Q: What does DFT-PBEsol give for AuCu3-type YSn₃ [Pm-3m]?
A: The volume of the unit cell (Z = 1) is 100.2 Å³ and the volume per atom is 25.06 Å³.

Task: estimate the AM05 result for ZnWO4 [P2/c].
Answer: volume of the unit cell 132.3 Å³ and number of formula units Z 2

Task: estimate the DFT-HSE06 result for rhombohedral Al₆MoO₁₂ [R-3].
Answer: volume of the unit cell (hexagonal axes) 511.0 Å³ and number of formula units Z 3

Q: What does DFT-PBE give for tetragonal Ba₃BS₄Cl [I4/mcm]?
A: The volume of the unit cell (36 atoms) is 910.1 Å³ and the volume per atom is 25.28 Å³.

Task: estimate the DFT-r2SCAN result for monoclinic Fe₄Co [C2/m].
Answer: volume of the unit cell 115.2 Å³ and number of formula units Z 2

Q: What does PET-OMat-S (machine-learned potential) give for tetragonal V₂MnRu₃ [P4/mmm] (remark: not the ground state)?
A: The volume of the unit cell (6 atoms) is 82.12 Å³.

Q: What does MACE-MPA-0 (machine-learned potential) give for tetragonal LaCu₂O₄ [I4₁/a]?
A: The volume of the unit cell (Z = 4) is 344.3 Å³.

Q: What does DFT-r2SCAN give for trigonal NiRhBi₂ [P-3m1]?
A: The volume of the unit cell is 80.64 Å³, the number of atoms in the cell is 4 and the volume per atom is 20.16 Å³.

Q: What does r²SCAN+rVV10 give for rhombohedral Au₄GaSn₃Sb [R3m]?
A: The volume of the unit cell (hexagonal axes) is 600.8 Å³, the number of atoms in the cell is 27 and the volume per atom is 22.25 Å³.

Task: estimate the DFT-PBEsol result for monoclinic GaAlS₃ [Cm].
Answer: volume of the unit cell (Z = 4) 376.1 Å³ and volume per atom 18.81 Å³

Q: What does r²SCAN+D3(BJ) give for monoclinic nitrogen dioxide (remark: doubtful)?
A: The volume of the unit cell is 152.3 Å³ and the number of formula units Z is 4.

Task: estimate the DFT-r2SCAN result for GaAlB2As4 [Amm2].
Answer: volume of the unit cell 288.8 Å³, number of atoms in the cell 16 and volume per atom 18.05 Å³